DFT results

Within r2SCAN+rVV10, sulvanite-type Cu3VSe4 (110) covered by orthorhombic Pd3S (110) (remark: this method failed a lab check: work of separation) is found to have an ideal work of separation of 1.65 J m-2.

Within r2SCAN, the (10-12) surface of W2ReC3 [P-6m2] is found to have a surface energy σ of 3.71 J m-2.

Within r2SCAN, rhombohedral Sr2Pd2Au15 [R-3m] is found to have a total DOS at the Fermi energy calculated with SOC of 0.30 per eV per atom.

Within optB86b-vdW, monoclinic lanthanum magnesium titanate [P21/c] is found to have a heat of formation of -3.49 eV atom⁻¹.

Si_Ga in triclinic Sr3Ga4O9 [P-1] (most favourable growth environment for this defect, position 2i, (x, y, z) = (0.25, 0.75, 0.44)) was studied in r2SCAN with HSE06 band edges, where its formation energy at the VBM for charge state +1 equals -2.89 eV and its formation energy at the VBM for charge state 0 equals 1.69 eV.

Within r2SCAN+rVV10, orthorhombic Sr2ScGaSe5 [Cmc21] (at a temperature of 600 K) is found to have a cutoff frequency for 50% of the phonon heat transport of 43 cm^-1 and a cutoff frequency for 90% of the phonon heat transport of 119 cm^-1.

Within HSE06+D3, cubic argon [Fm-3m] (P = 2 GPa) is found to have a theoretical minimum direct band gap of 10.60 eV and a relative enthalpy ΔH vs. the body-centered cubic structure of -6.320 meV/atom. In the lab, Ar (fcc, Fm-3m) at ambient pressure shows a band gap of 14.2 eV.

Within r2SCAN+U, monoclinic SrLa3Cr4O12 [Cm] is found to have an EFG V_zz (Sr) of -3.80 ×10²¹ V/m², a η of the EFG at Sr of 0.07, an absolute value of the nuclear quadrupole coupling constant of strontium of 28.0 MHz and a max. NQR freq. (Sr) of 4.67 MHz.

trigonal In7GaSe5S3 [P3m1] was studied in rVV10, where its Hill-averaged shear modulus G_H equals 13.64 GPa, its E_Hill equals 35.38 GPa, its C11 equals 63.15 GPa, its C12 equals 21.52 GPa, its C13 equals 15.07 GPa and its C33 equals 40.34 GPa.

Within HSE06, Li_Ga-Ca_Ga in gallium(III) nitride (remark: the host may rearrange around Ca_Ga–Li_Ga(0)) is found to have a binding energy for neutral pair from neutral constituents (isolated defects minus complex) of 1.66 eV.

orthorhombic ZnSiN2 (010) covered by cubic YB12 (110) was studied in r2SCAN+rVV10, where its smallest cross-interface atomic separation equals 1.48 angstrom and its interface dipole potential step ΔV equals 0.83 eV.

tetragonal Ti2CrPd [P4/mmm] was studied in r2SCAN, where its minimum Ti–Cr interatomic distance equals 2.61 angstrom and its minimum Ti–Pd interatomic distance equals 2.74 angstrom.

Within r2SCAN+rVV10, monoclinic palladium sulfite [C2/m] is found to have a formation energy relative to the convex hull of 129 meV/atom, an atomisation energy per atom of 4.12 eV atom⁻¹ and a theoretical density of 4.46 g/cm3.

monoclinic Nb3ReSe8 [Cm] was studied in r2SCAN+rVV10, where its formation energy relative to the convex hull equals 4 meV/atom, its atomisation energy per atom equals 5.05 eV atom⁻¹, its theoretical density equals 7.01 g/cm3 and its E_form (SOC) equals -0.879 eV atom⁻¹.

Within PBEsol+DMFT, a (110)-oriented surface of tetragonal Fe5Al4Si [P4/mmm] (4.0 Å thin film) is found to have a highest long-lived on-site d-electron moment in the paramagnetic (PM) phase of 1.610 Bohr magnetons, a largest unscreened (instantaneous) d-shell local moment of 2.197 Bohr magnetons and a mass enhancement m*/m of 3.416.

N on O's site next to interstitial H in monoclinic ZrO2 [P21/c] was studied in HSE06 (remark: N_O–H_i(+5) may not be converged), where its binding energy for (N_O–H_i)^••••• formed from N_O^•••• + H_i^• (isolated defects minus complex) equals -0.50 eV.